Calculated properties

1. R-3m Ge4As2Te7(0001) on R-3m Ba2NF(0001): r²SCAN+rVV10 minimum atom–atom distance between film and substrate 3.25 Å
2. F-43m ZnSe(100) on F-43m GaAs(100), fit 2: r²SCAN+rVV10 minimum atom–atom distance between film and substrate 2.39 Å, potential step due to the interface dipole 0.643 eV
3. SiO2(001) (P4_12_12) deposited on LaNbO4(110): r²SCAN+rVV10 minimum atom–atom distance between film and substrate 1.64 Å
4. P6/mmm ThNi2(10-11) on R-3c Ga2O3(01-12): r²SCAN+rVV10 minimum atom–atom distance between film and substrate 1.96 Å, potential step due to the interface dipole -0.60 eV